Computed values

tetragonal Al<sub>5</sub>CuIr<sub>4</sub> in P4/mmm, #123 was studied in r²SCAN, where its energy above the ground-state hull equals 29 meV atom⁻¹, its cohesive energy equals 5.92 eV/atom, its total DOS at the Fermi energy equals 0.19 per eV per atom, its bare Sommerfeld coefficient equals 4.4 mJ/(mol K²), its ρ equals 12.07 g cm⁻³ and its formation energy E<sub>f</sub> calculated with spin–orbit coupling (SOC) equals -0.861 eV/atom.
Within r²SCAN, half-Heusler BiNiSc is found to have an isochoric molar heat capacity at 50 K of 21.3 J/(mol K), an isochoric molar heat capacity at 100 K of 48.3 J/(mol K), an isochoric molar heat capacity at 200 K of 66.3 J/(mol K), an isochoric molar heat capacity at 298 K of 70.8 J/(mol K), an isochoric molar heat capacity at 600 K of 73.8 J/(mol K) and an isochoric molar heat capacity at 1000 K of 74.4 J/(mol K).
Ta5Nb2W5 in C2/m was studied in r²SCAN, where its energy above the ground-state hull equals 30 meV atom⁻¹, its cohesive energy equals 7.77 eV/atom, its total DOS at the Fermi energy equals 0.81 per eV per atom, its bare Sommerfeld coefficient equals 22.9 mJ/(mol K²), its ρ equals 16.39 g cm⁻³ and its formation energy E<sub>f</sub> calculated with spin–orbit coupling (SOC) equals -0.055 eV/atom.
Within r²SCAN, harmonic, orthorhombic Sn<sub>3</sub>Ti<sub>4</sub>CaO<sub>12</sub> in Pmmn, #59 is found to have a band-edge frequency ratio f<sub>upper</sub>/f<sub>lower</sub> of the first phononic bandgap calculated with r2SCAN (1 if no gap exists) of 1, a r2SCAN zero-point vibrational energy of 62.4 meV atom⁻¹ and a r²SCAN-calculated S<sub>vib</sub> at 298 K of 428 J/(mol K).
Experiment gives ZnSe (F-43m) at ambient pressure a standard entropy of 16.8 cal/(mol K) (298 K). Within GGA-PBEsol, wurtzite ZnSe in P6<sub>3</sub>mc, #186 (under 2 GPa) is found to have a S(298.15 K) of 71.80 J/(mol K).
Within r²SCAN, Co<sub>0.55</sub>Fe<sub>0.25</sub>Ti<sub>0.1</sub>B<sub>0.1</sub> amorphous alloy (remark: a learned potential made the glass) is found to have a vibrational entropy S<sub>vib</sub> at 300 K of 3.32 k_B per atom and a zero-point energy per atom of 42.1 meV atom⁻¹.
Within r²SCAN, rhombohedral HfScSb<sub>2</sub> in R-3m, #166 is found to have an energy above the ground-state hull of 68 meV atom⁻¹, a cohesive energy of 4.67 eV/atom, a total DOS at the Fermi energy of 0.50 per eV per atom, a bare Sommerfeld coefficient of 4.68 mJ/(mol K²), a ρ of 7.83 g cm⁻³ and a formation energy E<sub>f</sub> calculated with spin–orbit coupling (SOC) of -0.805 eV/atom.
Within r²SCAN, monoclinic HfY<sub>2</sub>LaN<sub>4</sub> in P2/m, #10 is found to have an energy above the ground-state hull of 104 meV atom⁻¹, a cohesive energy of 6.48 eV/atom, a total DOS at the Fermi energy of 0.16 per eV per atom, a bare Sommerfeld coefficient of 2.96 mJ/(mol K²), a ρ of 7.82 g cm⁻³ and a formation energy E<sub>f</sub> calculated with spin–orbit coupling (SOC) of -1.769 eV/atom.
Within r²SCAN, cubic Ni<sub>7</sub>Mg<sub>4</sub>Ge<sub>6</sub> in Im-3m, #229 is found to have an energy above the ground-state hull of 0.0 meV atom⁻¹, a cohesive energy of 4.04 eV/atom, a total DOS at the Fermi energy of 0.28 per eV per atom, a bare Sommerfeld coefficient of 11.2 mJ/(mol K²) and a ρ of 6.66 g cm⁻³.
Within r²SCAN, Co21Sn2B6 in Fm-3m is found to have an energy above the ground-state hull of 39 meV atom⁻¹, a cohesive energy of 5.01 eV/atom, a total DOS at the Fermi energy of 0.93 per eV per atom, a bare Sommerfeld coefficient of 63.8 mJ/(mol K²), a ρ of 8.80 g cm⁻³ and a formation energy E<sub>f</sub> calculated with spin–orbit coupling (SOC) of -0.079 eV/atom.
Within r²SCAN, orthorhombic IrPbTlO<sub>4</sub> in Imma, #74 is found to have an energy above the ground-state hull of 90 meV atom⁻¹, a cohesive energy of 4.28 eV/atom, a total DOS at the Fermi energy of 0.11 per eV per atom, a bare Sommerfeld coefficient of 1.82 mJ/(mol K²), a ρ of 9.91 g cm⁻³ and a formation energy E<sub>f</sub> calculated with spin–orbit coupling (SOC) of -0.890 eV/atom.
tetragonal InBeHgAgTe<sub>4</sub> in I-4, #82 was studied in r²SCAN, harmonic, at constant volume, where its C<sub>v</sub> (r2SCAN, harmonic, T = 298 K) equals 189.6 J/(mol K).